Computed values

SnTi3 (Pm-3n, no. 223)
functional: DFT-PBEsol
conventional cell volume (8 atoms): 138.7 Å³

Mg2FeO4 (Cmmm)
functional: r2SCAN+U
conventional cell volume: 142.5 Å³
number of formula units Z: 2

Sb2O3 (P21/c, no. 14)
functional: PBE+D3(BJ)
conventional cell volume (Z = 4): 345.6 Å³

Al4Sr (I4/mmm, no. 139)
functional: PET-OMat-S (machine-learned potential)
conventional cell volume: 223.3 Å³
number of atoms in the cell: 10

IrRu63 (Fmm2, no. 42)
functional: DFT-r2SCAN
conventional cell volume (Z = 4): 3456 Å³

SnCO4 (P321, no. 150)
functional: DFT-PBEsol
conventional cell volume: 174.2 Å³
number of atoms in the cell: 12

Al2Ga3InN6 (Pmm2, no. 25)
functional: PET-OMAD-S (machine-learned potential)
conventional cell volume: 140.2 Å³
number of atoms in the cell: 12

YInGaScN4 (Pm, no. 6)
functional: DFT-r2SCAN
conventional cell volume (8 atoms): 118.5 Å³

Cd3Pd (Pm-3m, no. 221)
functional: PET-OMat-S (machine-learned potential)
conventional cell volume (4 atoms): 77.31 Å³

V4Nb4Ti2O11 (C2/m, no. 12)
functional: r2SCAN+U
conventional cell volume: 463.7 Å³
number of atoms in the cell: 42

PdMo3Se8 (R-3, no. 148)
functional: DFT-PBEsol
conventional cell volume (hexagonal axes): 691.8 Å³
number of formula units Z: 3
volume per atom: 19.22 Å³

CoTa8 (I4/mmm, no. 139)
functional: PET-OMat-S (machine-learned potential)
conventional cell volume (Z = 2): 312.9 Å³

MoLa3Si6O18 (P3, no. 143)
functional: DFT-r2SCAN
conventional cell volume (Z = 1): 388.6 Å³

Al8Fe4Zr (I4/mmm, no. 139)
functional: DFT-r2SCAN
conventional cell volume: 366.6 Å³
number of atoms in the cell: 26
volume per atom: 14.10 Å³

MnMoTeO6 (P21212)
functional: r2SCAN+U+rVV10
conventional cell volume: 239.8 Å³
number of atoms in the cell: 18

RhCuIr2Ba2B4 (C222, no. 21)
functional: r2SCAN+rVV10
conventional cell volume: 340.8 Å³
number of formula units Z: 2

La2Te2S (R-3m, no. 166)
functional: r2SCAN+D3(BJ)
conventional cell volume (hexagonal axes): 531.0 Å³
number of atoms in the cell: 15

Pd6PrSi4 (P-6m2, no. 187)
functional: DFT-r2SCAN
conventional cell volume (Z = 1): 171.8 Å³
volume per atom: 15.62 Å³

MoSiC2 (P3m1, no. 156)
functional: DFT-r2SCAN
conventional cell volume (Z = 2): 92.33 Å³

CaI2 (P42/mnm)
functional: MACE-MPA-0 (machine-learned potential)
conventional cell volume (Z = 2): 263.7 Å³

RaTl2O4 (Fd-3m, no. 227)
functional: DFT-r2SCAN
conventional cell volume: 1015 Å³
number of atoms in the cell: 56

Ti4N (Pm-3m)
functional: DFT-PBEsol
conventional cell volume (5 atoms): 69.95 Å³

ScTiRh2 (Fm-3m)
functional: DFT-r2SCAN
conventional cell volume: 249.8 Å³
number of atoms in the cell: 16

La2SiO5 (P21/c, no. 14)
functional: DFT-PBEsol
conventional cell volume (Z = 4): 461.4 Å³